TiCuCl6 [P2, monoclinic] / r²SCAN+U+rVV10 / unit-cell volume 416.5 Å³ / number of formula units Z 2 / volume per atom 26.03 Å³